When the B_W defect in 2H-WSe2 (P6_3/mmc, hexagonal) is calculated with DD-RSH-CAM (remark: further charges may be stable), the zero-phonon line for electron capture in charge state 0 is 0.88 eV, the Franck-Condon shift dFC for capture of an electron by a center of charge 0 is 0.09 eV, the PL peak position for radiative electron capture by the 0 charge state is 0.79 eV and the luminescence band width at 300 K for capture of an electron by the defect with charge 0 is 0.17 eV.